Computed values

Crystal; Symmetry; Method; Result
ZrCuGa; P6_3/mmc; DFT-PBEsol; "unit cell volume 96.51 Å³; number of atoms in the cell 6; volume per atom 16.09 Å³"
Zn2SSe; P-4m2; rSCAN; "volume of the unit cell 168.5 Å³; number of formula units Z 2"
Sr2Ag2ZrS5; C2/m; SevenNet-0+D3(BJ) (machine-learned potential); "unit cell volume 436.9 Å³; number of formula units Z 2"
NbVO5; Pnma; HISS; cell volume V (Z = 4) 450.4 Å³
alpha-Sn; -; DFT-PBEsol; "volume of the conventional unit cell 279.3 Å³; number of atoms in the cell 8"
Ag2ZnSnTe4; I-4; r2SCAN+rVV10; "cell volume V (16 atoms) 506.4 Å³; volume per atom 31.65 Å³"
CdIn2S4; I-4; HSE06+D3; cell volume V (Z = 2) 346.2 Å³
ordered RbSrCl1.5I1.5; Pmmm; DFT-PBE; "volume of the unit cell (10 atoms) 454.0 Å³; volume per atom 45.40 Å³"
CaCoSi2O6 pyroxene; -; PET-OMat-S (machine-learned potential); "unit cell volume 460.0 Å³; number of formula units Z 4"
SnP2N4; Cmm2; DFT (r2SCAN); volume of the unit cell (84 atoms) 1147 Å³
Rb2S3; Cmc21; DFT-PBEsol; "volume of the conventional unit cell 584.6 Å³; number of atoms in the cell 20"
CoPd3; I4/mmm; optB86b-vdW; "unit-cell volume 112.0 Å³; number of formula units Z 2"
zinc-blende GaAs; F-43m; PET-OMAD-S (machine-learned potential); "cell volume V 181.7 Å³; number of atoms in the cell 8"
hcp Nb; P6_3/mmc; DFT-PBE; cell volume (2 atoms) 37.47 Å³
In5GaSb5As; Cm; AM05; cell volume (24 atoms) 797.6 Å³
KAlS3; Cmc2_1; PET-OMAD-S (machine-learned potential); "unit-cell volume 473.7 Å³; number of formula units Z 4"
Y2Ni2In; Cmmm; DFT (r2SCAN); "unit-cell volume 203.4 Å³; number of formula units Z 2"
BeHg3S2Se2; R3m; DFT (r2SCAN); volume of the conventional unit cell (hexagonal axes, Z = 3) 592.6 Å³
PbLuCuSe2S; Pnma; hybrid DFT (HSE06); "volume of the unit cell 552.7 Å³; number of atoms in the cell 24"
V5Pd; Cmmm; MS-PBEl; unit-cell volume (12 atoms) 162.0 Å³
wurtzite-derived Mg2PN3; -; r2SCAN+rVV10; "unit cell volume 256.6 Å³; number of atoms in the cell 24; volume per atom 10.69 Å³"
rock salt CaO; -; DFT-PBEsol; cell volume (8 atoms) 108.3 Å³
LiNbWO6; P-421m; DFT-PBEsol; "volume of the unit cell (Z = 2) 203.4 Å³; volume per atom 11.30 Å³"
WNi2; Cmcm; SevenNet-0 (machine-learned potential); "volume of the unit cell 150.5 Å³; number of formula units Z 4; volume per atom 12.55 Å³"